First-principles data

- fcc Ir (space group Fm-3m): rSCAN unit cell volume 56.77 Å³, number of atoms in the cell 4, volume per atom 14.19 Å³
- Sr2Ag2SiGe (space group Pmm2): DFT (PBEsol) unit cell volume 140.9 Å³, number of atoms in the cell 6
- hexagonal WRh3 (space group P6_3/mmc): PET-OMAD-S (machine-learned potential) volume of the conventional unit cell (Z = 2) 110.8 Å³, volume per atom 13.85 Å³
- tetragonal AgInSnO4 (space group I-4): DFT (PBEsol) conventional cell volume 251.9 Å³, number of formula units Z 2
- monoclinic C6N6Se3 (space group P2_1/m): rVV10 unit cell volume (30 atoms) 482.4 Å³
- MoSi2-type Au2Al: MACE-MPA-0 (machine-learned potential) cell volume V 101.6 Å³, number of formula units Z 2, volume per atom 16.93 Å³
- ThMnPN (space group P4/nmm): r²SCAN+rVV10 cell volume 142.0 Å³, number of formula units Z 2
- tetragonal TiGa2Al3 (space group P-4m2): DFT (r2SCAN) unit cell volume 99.54 Å³, number of formula units Z 1
- orthorhombic SbN2F5 (space group Immm): HSE06+D3(BJ) unit-cell volume 279.5 Å³, number of formula units Z 2, volume per atom 17.47 Å³
- La2EuCaMg2 (space group I4/mmm): hybrid DFT (HSE06) volume of the conventional unit cell (Z = 4) 873.6 Å³, volume per atom 36.40 Å³
- monoclinic SbAs5S3Se6 (space group Cm): r²SCAN+D3(BJ) volume of the unit cell (30 atoms) 704.5 Å³
- LiIn2S3I (space group Cm): hybrid DFT (HSE06) unit cell volume (14 atoms) 388.0 Å³, volume per atom 27.72 Å³
- tetragonal MgSn3O4 (space group P4mm): MACE-MPA-0+D3(BJ) (machine-learned potential) volume of the conventional unit cell (8 atoms) 141.4 Å³, volume per atom 17.67 Å³
- trigonal Co2NiSi3 (space group P-3m1): DFT (PBEsol) unit-cell volume 63.25 Å³, number of atoms in the cell 6, volume per atom 10.54 Å³
- orthorhombic Cr2Pd3Pt3 (space group Fmmm): hybrid DFT (HSE06) (remark: not the ground state; doubtful) volume of the unit cell (32 atoms) 479.3 Å³
- Co2ZrWO8 (space group Amm2): PET-OMat-S (machine-learned potential) (remark: not the ground state) unit cell volume 328.4 Å³, number of atoms in the cell 24
- orthorhombic CuCd (space group Pnma): DFT (PBEsol) unit-cell volume 123.5 Å³, number of formula units Z 4, volume per atom 15.44 Å³
- Zr2Ni (space group I4/mcm): PET-OMAD-S (machine-learned potential) unit cell volume 212.1 Å³, number of atoms in the cell 12
- orthorhombic CoBeP (space group Pnma): DFT (r2SCAN) cell volume 126.8 Å³, number of atoms in the cell 12, volume per atom 10.57 Å³
- cubic Cd (space group Fm-3m): DFT (r2SCAN) unit-cell volume (4 atoms) 86.72 Å³
- tetragonal Hf4PdH2 (space group I4/mmm): DFT (PBEsol) cell volume (Z = 2) 210.8 Å³, volume per atom 15.06 Å³
- monoclinic Li2ZnSiS2Te2 (space group C2): DFT (PBEsol) cell volume V (Z = 2) 367.0 Å³, volume per atom 22.94 Å³
- cubic Li4ZnCd3As4 (space group P-43m): WC unit cell volume 233.2 Å³, number of formula units Z 1
- Mg2IrSn (space group F-43m): DFT (r2SCAN) volume of the unit cell (Z = 4) 277.1 Å³
- cubic TlBeF3 (space group Pm-3m): DFT (PBE) cell volume (Z = 1) 59.65 Å³, volume per atom 11.93 Å³
- cubic Nb3Zn3N (space group Fd-3m): DFT (r2SCAN) unit cell volume 1569 Å³, number of atoms in the cell 112
- FeIn2AlO6 (space group P-6m2): r²SCAN+U unit cell volume 113.5 Å³, number of formula units Z 1
- hcp V (space group P63/mmc): DFT (PBE) volume of the conventional unit cell 27.86 Å³, number of atoms in the cell 2, volume per atom 13.93 Å³
- beta-LiAl: DFT (r2SCAN) volume of the conventional unit cell (Z = 8) 255.0 Å³
- cubic SrMgRhH6 (space group F-43m): DFT (r2SCAN) conventional cell volume (Z = 4) 366.1 Å³
- Cs2LiLuF6 (space group Fm-3m): DFT (PBE) volume of the conventional unit cell (Z = 4) 709.2 Å³
- monoclinic K3CeAc2Se6 (space group C2/m): r²SCAN+rVV10 unit-cell volume 792.2 Å³, number of atoms in the cell 24